crystal, space group, method, result
CsCl-type CoSi, -, PET-OMat-S (machine-learned potential), cell volume 21.60 Å³; number of atoms in the cell 2
Li2IrAl, "F-43m, No. 216", PBEsol, cell volume 208.0 Å³; number of atoms in the cell 16
KInI2, "R3m, No. 160", PBEsol, cell volume (hexagonal axes) 502.5 Å³; number of atoms in the cell 12
TaPtS4, "P2/m, No. 10", LDA, cell volume (6 atoms) 110.1 Å³
Ni3AuSb8, R-3, PBEsol, cell volume (hexagonal axes) 756.9 Å³; number of atoms in the cell 36
VTaO4, Cmmm, MACE-MPA-0 (machine-learned potential), cell volume (Z = 2) 138.6 Å³
ordered Zr0.5Ti0.5AsTe0.75Se0.25, "C2, No. 5", PET-OMAD-S (machine-learned potential), cell volume 492.8 Å³; number of atoms in the cell 24
TaNiB, "P-62m, No. 189", r2SCAN, cell volume (Z = 3) 98.01 Å³
CuZn(SeO3)2, "P2_1/c, No. 14", r²SCAN+U, cell volume 233.0 Å³; number of formula units Z 2
ordered PbHf0.5Ti0.5O3, "P4mm, No. 99", PBEsol, cell volume (10 atoms) 133.7 Å³
Ga3AlO6, "R-3, No. 148", r2SCAN, cell volume (hexagonal axes) 561.0 Å³; number of formula units Z 6
Mg2IrAl3, R-3m, SevenNet-l3i5 (machine-learned potential), cell volume (hexagonal axes) 302.8 Å³; number of formula units Z 3; volume per atom 16.82 Å³
YHg8Cd7O16, "C2/m, No. 12", HSE06, cell volume 1077 Å³; number of formula units Z 2; volume per atom 16.83 Å³
Er2GdY3Al18, "R3m, No. 160", PBE+U, "cell volume (hexagonal axes, Z = 3) 1402 Å³; volume per atom 19.47 Å³"
TiNbN2, "P4/mmm, No. 123", LDA, cell volume (Z = 1) 39.03 Å³
In2GaTe4, I-42m, r²SCAN+rVV10, cell volume 484.1 Å³; number of formula units Z 2; volume per atom 34.58 Å³
Cd2SSe, R3m, PET-OMat-S (machine-learned potential), "cell volume (hexagonal axes, 12 atoms) 335.8 Å³"
Tl3NbS4, Fdd2, r²SCAN+rVV10, cell volume (256 atoms) 7355 Å³
Ba2LuSbO6, "Fm-3m, No. 225", r2SCAN, cell volume (Z = 4) 585.2 Å³
Sn2Ge5C, "Cmm2, No. 35", PBEsol, cell volume (Z = 2) 356.3 Å³
Sr2HfSnO6, "C2/m, No. 12", LDA, cell volume (20 atoms) 261.3 Å³; volume per atom 13.07 Å³
TmIn, Pm-3m, PBE, cell volume 51.54 Å³; number of formula units Z 1
tetragonal PbTiO3, "P4mm, No. 99", HSEsol, cell volume 63.30 Å³; number of formula units Z 1; volume per atom 12.66 Å³
GaSc2Au, Fm-3m, HSE06, cell volume (16 atoms) 310.0 Å³; volume per atom 19.37 Å³